Simulation summary

Crystal; Symmetry; Functional; Result
AgInSiS4; I-4; r²SCAN; "density 3.947 g/cm³; mean distance to the nearest neighbour 2.249 Å; lattice constant a 5.574 Å; lattice constant c 10.26 Å; mean distance from the S site to its first shell of neighbours 2.137 Å"
cubic Pd3YS4; Pm-3n, #223; r²SCAN; "density 6.00 g/cm³; energy above competing phases 3 meV/atom; cohesive energy 4.58 eV/atom; states at Fermi level 0.42 per eV per atom"